{"formula": "Ni₃Cu", "sg": "P6̄m2, #187", "xc": "DFT-r2SCAN", "bare intraband plasma frequency ħω_p [eV]": 6.23, "smallest eigenvalue of the unscreened plasma frequency tensor [eV]": 5.38, "quasi-static Q_LSPR (−ε1/ε2) at 633 nm": 0.58, "opaque-surface solar absorptance α_sol [%]": 29, "visible light transmission (VLT) through a 10 nm film [%]": 19, "hyperbolic window width [eV]": 0.00}
{"formula": "YLuFe2In4", "sg": "Amm2", "xc": "DFT-HSE06", "formation enthalpy [eV per atom]": -0.24}
{"formula": "YbNiSi₂", "sg": "Cmcm, #63", "xc": "DFT-r2SCAN", "shear modulus of elasticity [GPa]": 65.2, "Young's modulus of elasticity [GPa]": 165, "Poisson's ratio": 0.26, "theoretical density [g/cm3]": 7.48, "K [GPa]": 115, "elastic anisotropy (universal index)": 0.30}
{"formula": "YbCrSb3", "sg": "Pbcm", "xc": "DFT-r2SCAN", "average Bader volume of Yb [Å^3]": 17.1, "average Bader volume of Cr [Å^3]": 13.2, "average Bader volume of Sb [Å^3]": 30.6}
{"formula": "amorphous SiO₂/largely crystalline HfO₂ with an oxide layer whose cations are 50% Lu and 50% Pa", "xc": "DFT-r2SCAN", "remark": "a learned potential made the glass", "change in threshold voltage [V]": 0.011, "increase in stack thickness [Å]": 2.860, "E_form per cation w.r.t. crystalline oxide [eV]": 0.152}
{"formula": "Co₂Si₃", "sg": "P4̄c2, #116", "xc": "DFT-r2SCAN", "total magnetic moment per atom [Bohr magnetons per atom]": 0.20}
{"formula": "BeCu₂SiSe₂S₂", "sg": "Pm, #6", "case": "periodic 2/2 multilayer", "xc": "DFT-r2SCAN", "remark": "doubtful: the cells may differ in a second way, such as a distortion that only some of them made, so their differences needn't come from the stated change", "mean bond length at the Se site for 4-fold coordination [Å]": 2.347, "mean bond length at the S site for 4-fold coordination [Å]": 2.222}
{"formula": "FeRh3", "sg": "P63/mmc", "xc": "DFT-r2SCAN", "K0 [GPa]": 243}
{"formula": "MoCuAl4", "sg": "R-3m", "xc": "DFT-PBEsol", "lowest zone-center optical phonon frequency (negative if imaginary) [cm^-1]": 146.4}
{"formula": "Cs₃AuCl₂", "sg": "Immm, #71", "xc": "r²SCAN+rVV10 shifted to the HSE06 gap", "refractive index extrapolated to infinite wavelength": 1.79, "electronic dielectric constant": 3.19, "refractive index at a wavelength of 589 nm": 1.85, "double refraction at long wavelengths": 0.022, "Δn at 589 nm": 0.034, "Abbe no.": 15}
{"formula": "Ga₅N₂P₂As", "sg": "Imm2, #44", "case": "-1% axial strain in the [010] direction", "xc": "MACE-MPA-0 (machine-learned potential)", "atomic volume [Å^3/atom]": 17.2}
{"formula": "BiInS₃", "sg": "Pnma, #62", "case": "(1 0 3)-oriented surface, top layer S, then 3 S", "xc": "r²SCAN+rVV10", "surface formation energy [J m⁻²]": 0.44}